Computed values

In$_{2}$Al$_{2}$P$_{3}$As (space group P$\bar{4}$m2) was studied in r2SCAN meta-GGA, where its unit cell volume equals 188.7 Å³, its number of formula units Z equals 1 and its volume per atom equals 23.59 Å³.
Within DFT (PBEsol), TiRu (space group Imma) is found to have a conventional cell volume of 114.1 Å³ and a number of formula units Z of 4.
YTa$_{3}$C$_{4}$ (space group R$\bar{3}$m) was studied in r2SCAN meta-GGA, where its conventional cell volume (hexagonal axes, 24 atoms) equals 289.7 Å³ and its volume per atom equals 12.07 Å³.
Within revPBE+D3, Rh (space group Fm$\bar{3}$m) is found to have a unit cell volume of 53.84 Å³ and a number of atoms in the cell of 4.
GdFe8AsP4 (space group Pmmn) was studied in PBE+U, where its cell volume equals 351.4 Å³ and its number of atoms in the cell equals 28.
BaRh$_{2}$Bi$_{2}$ (space group I4/mmm) was studied in r²SCAN+rVV10, where its cell volume (Z = 2) equals 261.0 Å³ and its volume per atom equals 26.10 Å³.
Within r2SCAN meta-GGA, K$_{2}$PdSe$_{2}$ (space group Immm) is found to have a unit cell volume (Z = 2) of 271.4 Å³ and a volume per atom of 27.14 Å³.
Within r2SCAN meta-GGA, HfZnGeSi (space group P4/nmm) is found to have a conventional cell volume (8 atoms) of 130.6 Å³ and a volume per atom of 16.32 Å³.